Computed values

PET-MAD-S 1.6 (machine-learned potential) predicts that rhombohedral Y-Zn-Al compound YZn2Al in R-3m, No. 166 has a unit cell volume (hexagonal axes, 12 atoms) of 232.3 Å³.
r2SCAN+rVV10 predicts that orthorhombic bismuth copper indium telluride (BiCu2InTe4) in Pnma, No. 62 has a volume of the conventional unit cell (Z = 4) of 954.6 Å³ and a volume per atom of 29.83 Å³.
DFT-LDA predicts that trigonal rubidium lithium iridium iodide (Rb2LiIrI6) in P-3m1, No. 164 has a volume of the conventional unit cell (Z = 1) of 347.7 Å³ and a volume per atom of 34.77 Å³.
r2SCAN meta-GGA predicts that BaIrO5 in P-1 has a conventional cell volume of 193.9 Å³, a number of atoms in the cell of 14 and a volume per atom of 13.85 Å³.